When MgGdCsTe3 [Cmcm, orthorhombic] is calculated with r2SCAN+rVV10, the Neel temperature is 3.8 K, the mean field temperature is 9.1 K, the Curie Weiss temperature is -9.1 K, the magnon bandwidth is 0.67 meV and the fastest magnon speed is 0.48 km/s.
When VOF2 [Cc, monoclinic] is calculated with r2SCAN+U, the Neel temperature is 14 K, the mean field temperature is 24 K, the Curie Weiss temperature is -18 K, the magnon bandwidth is 14 meV, the fastest magnon speed is 4.5 km/s and the slowest magnon speed is 1.5 km/s.
When Sr5Cr2N6 [C2/c] is calculated with r2SCAN, the Neel temperature is 22 K, the mean field temperature is 499 K, the Curie Weiss temperature is -454 K, the magnon bandwidth is 80 meV, the fastest magnon speed is 36 km/s and the slowest magnon speed is 19 km/s.